Computed values

| compound | space group | functional | volume per atom [Å³ per atom] |
|---|---|---|---|
| Rb2PtAs2 | Cmcm, orthorhombic | r2SCAN meta-GGA | 30.9 |
| CoNiCuAl3 | P2/m, monoclinic | DFT (PBE) | 14.4 |